Formula & Space group & Theory & Remark & Result \\
\hline
ytterbium(II) chloride & Pbca & r2SCAN0 & - & volume of the conventional unit cell 611.0 Å³; number of formula units Z 8 \\
stannite-type copper zinc germanium sulfide & - & DFT-PBEsol & - & unit cell volume 290.8 Å³; number of formula units Z 2 \\
Fe2OSe & I-4m2 & PET-OMat-S (machine-learned potential) & not the ground state & unit cell volume 125.3 Å³; number of formula units Z 2 \\
Mg$_5$Pd$_2$Au & Pbam & DFT (r2SCAN) & - & volume of the conventional unit cell (16 atoms) 279.8 Å³ \\